tetragonal SrKSb2O6 in P4/mmm by DFT (r2SCAN) → net moment 0.00 μB per atom
rhombohedral Fe3O7As in R3m by r2SCAN+U → net moment 0.00 μB per atom
monoclinic Cu2BiLaS4 in Pc by DFT-PBE → net moment 0.00 μB per atom
rhombohedral La2GeI2 in R-3m by rev-vdW-DF2 → net moment 0.00 μB per atom